K3SrNi2F9 (P-3m1) by r2SCAN+U -> energy above hull 58 meV/atom, density 3.58 g/cm³
Sn3Sr4O10 (I4/mmm) by r²SCAN -> energy above hull 20 meV/atom, cohesive energy 5.20 eV/atom, density 6.06 g/cm³, formation energy with spin-orbit coupling -2.524 eV/atom
C2H12FN6O3P (Cm) by r2SCAN+rVV10 -> energy above hull 12 meV/atom, cohesive energy 4.21 eV/atom, density 1.53 g/cm³
PrSb5O12 (R-3m) by r²SCAN (remark: 4f levels left out) -> energy above hull 0.0 meV/atom, density 6.20 g/cm³, formation energy with spin-orbit coupling -1.847 eV/atom
BaIn2P4O14 (C2/c) by r²SCAN -> energy above hull 0.0 meV/atom, cohesive energy 5.35 eV/atom, density 4.21 g/cm³
MnZnGe2O6 (P21/c) by r2SCAN+U -> energy above hull 22 meV/atom, density 4.92 g/cm³
BiPbF7 (P21) by r²SCAN -> energy above hull 0.0 meV/atom, cohesive energy 3.57 eV/atom, density 6.16 g/cm³, formation energy with spin-orbit coupling -2.214 eV/atom
MoSe4Cl (P-1) by r2SCAN+rVV10 -> energy above hull 18 meV/atom, cohesive energy 3.54 eV/atom, density 5.12 g/cm³
CrPbTeO6 (C2) by r²SCAN -> energy above hull 18 meV/atom, cohesive energy 4.38 eV/atom, density 6.51 g/cm³, formation energy with spin-orbit coupling -1.485 eV/atom
CaErO(BO3) (Pnma) by r²SCAN (remark: 4f levels left out) -> energy above hull 0.0 meV/atom, density 5.35 g/cm³
AgCs2Br3Cl (Amm2) by r2SCAN+rVV10 -> energy above hull 80 meV/atom, cohesive energy 2.87 eV/atom, density 3.82 g/cm³
Ca4H6O (P42/nmc) by r²SCAN -> energy above hull 33 meV/atom, cohesive energy 3.39 eV/atom, density 1.92 g/cm³
SrVO3 (Cmcm) by r2SCAN+U -> energy above hull 67 meV/atom, density 3.39 g/cm³
CsAgTe2 (C2/m) by r2SCAN+rVV10 -> energy above hull 20 meV/atom, cohesive energy 2.85 eV/atom, density 5.65 g/cm³, formation energy with spin-orbit coupling -0.607 eV/atom
SnK4Te2Se2 (Pnma) by r2SCAN+rVV10 -> energy above hull 0.0 meV/atom, cohesive energy 3.07 eV/atom, density 3.46 g/cm³, formation energy with spin-orbit coupling -1.117 eV/atom
Sr3CaS4 (P4/mmm) by r2SCAN+rVV10 -> energy above hull 19 meV/atom, cohesive energy 5.01 eV/atom, density 3.42 g/cm³
LiFeSeO4Cl (P21/m) by r2SCAN+U -> energy above hull 67 meV/atom, density 3.50 g/cm³
KBrCl2 (P21/c) by r2SCAN+rVV10 -> energy above hull 0.0 meV/atom, cohesive energy 2.52 eV/atom, density 2.71 g/cm³
Sr8As5I (I-4) by r2SCAN+rVV10 -> energy above hull 0.0 meV/atom, cohesive energy 3.77 eV/atom, density 4.63 g/cm³, formation energy with spin-orbit coupling -1.465 eV/atom
LaRbCs2Br6 (P21/c) by r2SCAN+rVV10 -> energy above hull 38 meV/atom, cohesive energy 3.69 eV/atom, density 3.81 g/cm³
KB4O6F (Cc) by r²SCAN -> energy above hull 16 meV/atom, cohesive energy 6.28 eV/atom, density 2.30 g/cm³
iron cordierite Al4Fe2Si5O18 by r2SCAN+U -> energy above hull 6 meV/atom, density 2.72 g/cm³ [experiment: density = 2.77 g/cm³ (sekaninaite, orthorhombic)]
UCuPO (P4/nmm) by r²SCAN -> energy above hull 0.0 meV/atom, cohesive energy 5.76 eV/atom, density 9.75 g/cm³, formation energy with spin-orbit coupling -1.869 eV/atom
Ba8Sb4H2O (I4/mmm) by r2SCAN+rVV10 -> energy above hull 6 meV/atom, cohesive energy 3.87 eV/atom, density 5.25 g/cm³, formation energy with spin-orbit coupling -1.440 eV/atom
VLi2PN4 (I-4) by r²SCAN -> energy above hull 40 meV/atom, cohesive energy 4.75 eV/atom, density 3.03 g/cm³
UCrAcO6 (P-31c) by r2SCAN+U -> energy above hull 8 meV/atom, density 7.50 g/cm³
Mg4N2S (Cmcm) by r²SCAN -> energy above hull 103 meV/atom, cohesive energy 3.80 eV/atom, density 2.82 g/cm³
MoDyO4Br (P-1) by r²SCAN (remark: 4f levels left out) -> energy above hull 0.0 meV/atom, density 5.42 g/cm³
MoCuO3F2 (P21/m) by r²SCAN -> energy above hull 0.0 meV/atom, cohesive energy 4.82 eV/atom, density 4.60 g/cm³
Y3Si2O8Cl (Pnma) by r²SCAN -> energy above hull 0.0 meV/atom, cohesive energy 6.77 eV/atom, density 4.29 g/cm³
CoCe2BaN4 (Cmcm) by r²SCAN -> energy above hull 0.0 meV/atom, cohesive energy 5.41 eV/atom, density 6.89 g/cm³
HfGaInF6 (C2) by r²SCAN -> energy above hull 167 meV/atom, cohesive energy 4.83 eV/atom, density 4.45 g/cm³, formation energy with spin-orbit coupling -2.953 eV/atom